Calculated properties

crystal & theory & remark & κAF at 300 K [W/(m·K)] & α(300 K) [mm²/s] \\
\hline
amorphous Si56Al23Mg21 oxide & r²SCAN+rVV10 & a learned potential made the glass; this method failed its lab check; its conductivities tend to be low & 0.997 & 0.498 \\
melt-quenched amorphous GeTeSeS (atomic ratio Ge:Te:Se:S = 19:12:47:22) & r²SCAN+rVV10 & a learned potential made the glass; this method failed its lab check; its conductivities tend to be low & 0.124 & 0.0983 \\
melt-quenched amorphous La–Ta–Hf–Bi–O (18 at.% La, 6.8 at.% Ta, 6.1 at.% Hf, 5 at.% Bi and 64 at.% O) & r²SCAN+rVV10 & a learned potential made the glass; this method failed its lab check; its conductivities tend to be low & 0.686 & 0.312 \\
melt-quenched amorphous SnGeTeSe (atomic ratio Sn:Ge:Te:Se = 14:23:32:31) & r²SCAN+rVV10 & a learned potential made the glass; this method failed its lab check; its conductivities tend to be low & 0.150 & 0.118 \\
melt-quenched amorphous Ta–Si–O (18.2 at.% Ta, 12.1 at.% Si and 69.7 at.% O) & r²SCAN+rVV10 & a learned potential made the glass; this method failed its lab check; its conductivities tend to be low & 0.628 & 0.321 \\
amorphous Si69Mg23B8 oxynitride with 5% N & r²SCAN+rVV10 & a learned potential made the glass; this method failed its lab check; its conductivities tend to be low & 0.925 & 0.488 \\
melt-quenched amorphous In–Al–Si–Sn–O (26.6 at.% In, 7.8 at.% Al, 2.3 at.% Si, 2.3 at.% Sn and 60.9 at.% O) & r²SCAN+rVV10 & a learned potential made the glass; this method failed its lab check; its conductivities tend to be low & 0.751 & 0.308 \\
melt-quenched amorphous SnGeTeSe (atomic ratio Sn:Ge:Te:Se = 6:21:38:35) & r²SCAN+rVV10 & a learned potential made the glass; this method failed its lab check; its conductivities tend to be low & 0.127 & 0.106 \\
amorphous B73N27 at 2.450 g/cm³ & r²SCAN+rVV10 & a learned potential made the glass; this method failed its lab check; its conductivities tend to be low & 1.73 & 0.722 \\
melt-quenched amorphous Ga3InTe6 & r²SCAN+rVV10 & a learned potential made the glass; this method failed its lab check; its conductivities tend to be low & 0.150 & 0.124 \\
melt-quenched amorphous SbSe (atomic ratio Sb:Se = 46:54) & r²SCAN+rVV10 & a learned potential made the glass; this method failed its lab check; its conductivities tend to be low & 0.179 & 0.137 \\
melt-quenched amorphous Si–Ca–O–N (26.3 at.% Si, 14.8 at.% Ca, 41.8 at.% O and 17.1 at.% N) & r²SCAN+rVV10 & a learned potential made the glass; this method failed its lab check; its conductivities tend to be low & 0.882 & 0.439 \\
melt-quenched amorphous Al–Zr–O (29 at.% Al, 9.2 at.% Zr and 61.8 at.% O) & r²SCAN+rVV10 & a learned potential made the glass; this method failed its lab check; its conductivities tend to be low & 1.23 & 0.500 \\
melt-quenched amorphous Hf–Al–Zr–O (17.1 at.% Hf, 14.3 at.% Al, 4.3 at.% Zr and 64.3 at.% O) & r²SCAN+rVV10 & a learned potential made the glass; this method failed its lab check; its conductivities tend to be low & 0.908 & 0.354 \\
melt-quenched amorphous GaInSe (atomic ratio Ga:In:Se = 13:8:79) & r²SCAN+rVV10 & a learned potential made the glass; this method failed its lab check; its conductivities tend to be low & 0.154 & 0.112 \\
amorphous Nb34Zr30Y20Sc16 oxide & r²SCAN+rVV10 & a learned potential made the glass; this method failed its lab check; its conductivities tend to be low & 0.964 & 0.395 \\
amorphous Hf58Nb20Y12La10 oxide & r²SCAN+rVV10 & a learned potential made the glass; this method failed its lab check; its conductivities tend to be low & 0.816 & 0.336 \\
melt-quenched amorphous Sn–In–Ga–O (14.1 at.% Sn, 13 at.% In, 10 at.% Ga and 62.8 at.% O) & r²SCAN+rVV10 & a learned potential made the glass; this method failed its lab check; its conductivities tend to be low & 0.814 & 0.323 \\
amorphous Zr51Ba28Ti21 oxide & r²SCAN+rVV10 & a learned potential made the glass; this method failed its lab check; its conductivities tend to be low & 0.734 & 0.336 \\
melt-quenched amorphous Si–Ti–Nb–O (12.4 at.% Si, 9.8 at.% Ti, 9.5 at.% Nb and 68.3 at.% O) & r²SCAN+rVV10 & a learned potential made the glass; this method failed its lab check; its conductivities tend to be low & 0.824 & 0.419 \\